{"compound": "NaZr₂V₃O₁₂ (sodium zirconium vanadium oxide)", "space_group": "No. 167", "method": "r2SCAN shifted to the HSE06 gap", "n(0)": 1.93, "optical dielectric constant": 3.74, "optical constant n at 589 nm": 1.99, "optical anisotropy Δn in the long-wavelength limit": 0.018, "double refraction for 589 nm light": 0.023, "Abbe number": 22}
{"compound": "RbCdSbF₆", "space_group": "No. 143", "method": "r2SCAN shifted to the HSE06 gap", "n(0)": 1.60, "optical dielectric constant": 2.55, "optical constant n at 589 nm": 1.62, "optical anisotropy Δn in the long-wavelength limit": 0.081, "double refraction for 589 nm light": 0.089, "Abbe number": 39}
{"compound": "ZrBr₄ (zirconium bromide)", "space_group": "No. 15", "method": "r2SCAN+rVV10 shifted to the HSE06 gap", "n(0)": 2.07, "optical dielectric constant": 4.28, "optical constant n at 589 nm": 2.16, "optical anisotropy Δn in the long-wavelength limit": 0.103, "double refraction for 589 nm light": 0.127, "Abbe number": 15}
{"compound": "Ti₃Ni₄As₄ (titanium nickel arsenide)", "space_group": "No. 121", "method": "r2SCAN shifted to the HSE06 gap", "n(0)": 4.19, "optical dielectric constant": 17.6, "optical constant n at 589 nm": 5.55, "optical anisotropy Δn in the long-wavelength limit": 0.022, "double refraction for 589 nm light": 0.158, "direct absorption edge (α = 1 μm⁻¹) [eV]": 1.46}
{"compound": "formicaite (C₂H₂CaO₄)", "method": "r2SCAN+rVV10 shifted to the HSE06 gap", "n(0)": 1.57, "optical dielectric constant": 2.48, "optical constant n at 589 nm": 1.59, "optical anisotropy Δn in the long-wavelength limit": 0.058, "double refraction for 589 nm light": 0.063, "Abbe number": 56}
{"compound": "CaAgF₆ (calcium silver fluoride)", "space_group": "No. 12", "method": "r2SCAN shifted to the HSE06 gap", "n(0)": 2.10, "optical dielectric constant": 4.43, "optical constant n at 589 nm": 2.92, "optical anisotropy Δn in the long-wavelength limit": 0.520, "double refraction for 589 nm light": 1.730, "direct absorption edge (α = 1 μm⁻¹) [eV]": 2.07}
{"compound": "Na3Pu2SbTe6", "space_group": "C2/m", "method": "r2SCAN+rVV10 shifted to the HSE06 gap", "n(0)": 2.79, "optical dielectric constant": 7.81, "optical constant n at 589 nm": 3.31, "optical anisotropy Δn in the long-wavelength limit": 0.276, "double refraction for 589 nm light": 0.664, "direct absorption edge (α = 1 μm⁻¹) [eV]": 2.06}
{"compound": "Ba₂LaAsO₆", "space_group": "No. 225", "method": "r2SCAN shifted to the HSE06 gap", "n(0)": 1.97, "optical dielectric constant": 3.90, "optical constant n at 589 nm": 2.01, "Abbe number": 45, "direct absorption edge (α = 1 μm⁻¹) [eV]": 6.26, "computed E_onset − E_g [eV]": 0.61}
{"compound": "CmTeF", "space_group": "No. 129", "method": "r2SCAN shifted to the HSE06 gap", "n(0)": 2.89, "optical dielectric constant": 8.35, "optical constant n at 589 nm": 3.41, "optical anisotropy Δn in the long-wavelength limit": 0.270, "double refraction for 589 nm light": 0.335, "direct absorption edge (α = 1 μm⁻¹) [eV]": 1.71}
{"compound": "Rb₃Ca₂HgF₉ (rubidium calcium mercury fluoride)", "space_group": "No. 164", "method": "r2SCAN shifted to the HSE06 gap", "n(0)": 1.48, "optical dielectric constant": 2.18, "optical constant n at 589 nm": 1.48, "optical anisotropy Δn in the long-wavelength limit": 0.000, "double refraction for 589 nm light": 0.000, "Abbe number": 76}
{"compound": "RbSeO₂F", "space_group": "No. 11", "method": "r2SCAN shifted to the HSE06 gap", "n(0)": 1.61, "optical dielectric constant": 2.60, "optical constant n at 589 nm": 1.64, "optical anisotropy Δn in the long-wavelength limit": 0.163, "double refraction for 589 nm light": 0.176, "Abbe number": 37}